- P1 Ru1 W1 (Pnma, #62): r²SCAN volume of the conventional unit cell (12 atoms) 161.2 Å³